BiIn2S4 (Imma), (011) surface, ending in half a plane of Bi over In by r2SCAN+rVV10 → E_surf 0.29 J/m^2